C₅N₄ (space group R3c) was studied in HSE06+D3, where its unit cell volume (hexagonal axes) equals 811.3 Å³, its number of formula units Z equals 6 and its volume per atom equals 15.02 Å³.

Within DFT (PBEsol), MnAg4ZnAl2 (space group P4/mmm) is found to have a unit cell volume of 124.0 Å³ and a number of atoms in the cell of 8.

V3Mn (space group Cmcm) was studied in r2SCAN meta-GGA, where its volume of the unit cell equals 206.2 Å³, its number of formula units Z equals 4 and its volume per atom equals 12.89 Å³.

Within rev-vdW-DF2, SnBr2F2 (space group I4/mmm) is found to have a conventional cell volume of 264.5 Å³, a number of formula units Z of 2 and a volume per atom of 26.45 Å³.

Within rigid-ion Morse (force field), GeSnO₄ (space group Pmn2₁) is found to have a volume of the unit cell of 127.7 Å³, a number of atoms in the cell of 12 and a volume per atom of 10.64 Å³.

MgSiO₃ (magnesium metasilicate) (space group C2/m) was studied in MACE-MPA-0+D3(BJ) (machine-learned potential), where its unit-cell volume (20 atoms) equals 184.3 Å³.

WTaSb₂ (space group P-6m2) was studied in rSCAN, where its cell volume equals 81.15 Å³ and its number of atoms in the cell equals 4.

Within rMS-RPBEl, Ca₂VO₄ (space group I4/mmm) is found to have a conventional cell volume of 172.6 Å³ and a number of formula units Z of 2.

Within r2SCAN meta-GGA, Sr₂Th₄H₁₃ (space group Pmm2) is found to have a unit cell volume (19 atoms) of 255.0 Å³.

Within r2SCAN meta-GGA, Ti₄Pt₂B₉ (space group P3m1) is found to have a unit cell volume of 284.1 Å³, a number of formula units Z of 2 and a volume per atom of 9.470 Å³.

Within r2SCAN meta-GGA, orthorhombic lead monoxide is found to have a unit cell volume (Z = 4) of 163.9 Å³.

BaCuSO (space group Pmmm) was studied in r2SCAN meta-GGA, where its volume of the unit cell (Z = 1) equals 80.50 Å³.

LaTcGe (space group P4/nmm) was studied in r2SCAN meta-GGA, where its volume of the conventional unit cell (Z = 2) equals 136.2 Å³.

RbKCdTe (space group F-43m) was studied in PET-MAD-S 1.6 (machine-learned potential), where its cell volume V equals 616.2 Å³ and its number of formula units Z equals 4.

Within r2SCAN+rVV10, Nb3MoRu (space group I4mm) is found to have a unit-cell volume (10 atoms) of 164.9 Å³.

Within r2SCAN+rVV10, Y₃RuSb₆ (space group P2₁/c) is found to have a unit-cell volume of 2153 Å³, a number of atoms in the cell of 80 and a volume per atom of 26.91 Å³.

Within MACE-MPA-0 (machine-learned potential), Cd₆Rh₂Pt (space group P-3m1) is found to have a volume of the unit cell of 166.0 Å³ and a number of formula units Z of 1.

Within r2SCAN meta-GGA, cubic dititanium carbide is found to have a unit cell volume of 640.8 Å³ and a number of atoms in the cell of 48.

Pb2SSe (space group R-3m) was studied in DFT (PBEsol), where its cell volume (hexagonal axes) equals 324.3 Å³, its number of formula units Z equals 3 and its volume per atom equals 27.03 Å³.

Within HSE06 hybrid DFT, NbWMn₄ (space group P-3m1) is found to have a unit-cell volume of 147.6 Å³ and a number of formula units Z of 2.

Within DFT-LDA, full-Heusler NbNi₂Ga is found to have a unit cell volume of 200.8 Å³ and a number of formula units Z of 4.

Na₃In (space group Fm-3m) was studied in PET-OMat-S (machine-learned potential), where its cell volume equals 483.1 Å³ and its number of atoms in the cell equals 16.

CaCuO2 (space group P4/mmm) was studied in SevenNet-0 (machine-learned potential), where its volume of the conventional unit cell equals 48.02 Å³, its number of formula units Z equals 1 and its volume per atom equals 12.01 Å³.

YNbO4 (space group P2/c) was studied in HSE06 hybrid DFT, where its unit cell volume (12 atoms) equals 145.8 Å³ and its volume per atom equals 12.15 Å³.